Computed values

- C15H8Cl5NO (P-1): r2SCAN+rVV10 shifted to the HSE06 gap refractive index at long wavelengths 1.82, electronic permittivity 3.33, refractive index at 589 nm 1.88, birefringence at long wavelengths 0.253, birefringence at 589 nm 0.288, Abbe number 21